Calculated properties

[HSE06] TlCu₆O₈Cl [Fm3̄m]: size of the largest magnetic moment inside any copper atomic sphere = 0.72 μ_B
[r²SCAN and r²SCAN+rVV10] MoO₃ (molybdenum trioxide) [Pc] (remark: signs depend on the cell's orientation): ionic contribution to the clamped EO tensor element r11 = -27.2 pm/V, ionic contribution to the clamped EO tensor element r42 = 22.8 pm/V, ionic contribution to the clamped EO tensor element r33 = 20.8 pm/V, ionic contribution to the clamped EO tensor element r23 = 14.4 pm/V, ionic contribution to the clamped EO tensor element r13 = -7.85 pm/V, ionic contribution to the clamped EO tensor element r31 = 5.69 pm/V
[r²SCAN+rVV10] copper gold telluride (CuAuTe₂) [C2/m]: mean net atomic charge of Cu from Bader analysis = 0.21 e, mean net atomic charge of Au from Bader analysis = -0.21 e, mean net atomic charge of Te from Bader analysis = 0.00 e
[SCAN+rVV10] Fe₂Al₃ intermetallic [I4/mmm]: density of states N(E) averaged over approximately E_F ± 0.4 eV = 0.830 states/eV per atom, spin polarisation of the electronic states near the Fermi level = -4.07 %, maximum spin magnetic moment on a single atom = 0.017 μ_B
[Stillinger-Weber (force field)] HgZn₃S₂Te₂ [P3m1]: bulk elastic modulus = 85 GPa
[r2SCAN] ruthenium silicide (RuSi₆₄) [P4̄3m]: effective mass of electrons = 0.84 m_e
[r2SCAN] La2Pt12Ga7 [P-6]: volume per atom = 17.1 Å^3/atom
[r2SCAN] LaPd2Ga [P63/mmc]: basal-plane ρ_e-ph at 300 K = 17.35 μΩ cm, c-axis resistivity due to electron-phonon scattering at 300 K = 44.64 μΩ cm, electron-phonon coupling constant λ = 0.436, electronic MFP λ_e (T = 300 K) = 6.372 nm
[r2SCAN] MnAg2Au [I-4m2]: Mn 3d projected DOS at the Fermi level (states/eV per Mn atom) = 0.34, Ag 4d projected DOS at the Fermi level (states/eV per Ag atom) = 0.040, Au 5d projected DOS at the Fermi level (states/eV per Au atom) = 0.067
[r2SCAN] zirconium boride (Zr₂B₃) [Cmcm]: plasma frequency = 4.07 eV, rms Fermi velocity ⟨v_F²⟩^(1/2) = 4.63 ×10⁵ m/s, ρλ = 15.2 ×10⁻¹⁶ Ω m², lowest plasma frequency ω_p = 3.41 eV, highest plasma frequency ω_p in any direction = 5.00 eV, resistivity–mean free path product along the best axis = 9.89 ×10⁻¹⁶ Ω m²
[DD-r²SCANH with spin-orbit coupling] RbSF₅ [Pnma]: computed E_g = 9.62 eV
[r2SCAN] vanadium chromium germanide (V₂CrGe) [P4₂/mmc]: closest V–V contact distance = 2.32 angstrom, closest Cr–Cr contact distance = 2.35 angstrom, minimum V–Ge interatomic distance = 2.62 angstrom
[ωB97X] K₂YSbS₄ [P2/m], neutral Sb on the S site (next to 2 Sb and 1 Y), 32-atom cell: net magnetic moment of the simulation cell (spin only) = 1 μ_B, maximum spin magnetic moment on a single atom = 0.185 μ_B
[r²SCAN+rVV10 and r²SCAN] In₂AlAsSe₃ [Cm]: Froehlich coupling parameter of the electron polaron = 0.442, electron polaron binding energy = 9.9 meV, polaron effective mass m*_p (electron) = 0.15 m_e, Fröhlich α (holes) = 1.24, hole-polaron binding energy E_b = 29 meV, hole effective mass including the polaron correction = 1.3 m_e
[r²SCAN+U] Li2Mn3RhO8 [C2/m]: ΔH_f = -1.90 eV atom⁻¹
[r2SCAN] potassium magnesium beryllium fluoride (KMgBe₂F₈) [P1̄]: saturation magnetisation μ_0M_s = 0.079 T